## LaRuGe in #139
r²SCAN results
unscreened intraband plasma energy: 2.15 eV
minimum unscreened plasma energy over polarizations: 1.75 eV
lowest volume plasmon energy E_p: 13.77 eV
solar absorptance α_s (opaque): 50 %
daylight transmittance of a 10 nm film: 20 %
spectral width of the hyperbolic regime: 0.00 eV

## La8GaAl7O24 in #221
r²SCAN results
bulk/shear modulus ratio: 1.51
compressional wave velocity: 7.73 km/s
transverse acoustic velocity: 4.59 km/s
average sound speed v_avg: 5.08 km/s
θ_D: 681 K
minimum lattice thermal conductivity: 1.9 W/mK

## RbGdFeO3 in P21/m
r2SCAN+U results
nearest-neighbour bond length d(Fe–O): 1.96 angstrom
nearest-neighbour bond length d(Gd–O): 2.32 angstrom
nearest-neighbour bond length d(Rb–O): 3.02 angstrom

## ZrTi2Te in #63
r²SCAN results
incompressibility: 121 GPa